First-principles data

When Cd3SnSe3Te (Amm2, no. 38) is calculated with WC, the unit-cell volume is 394.9 Å³, the number of formula units Z is 2 and the volume per atom is 24.68 Å³.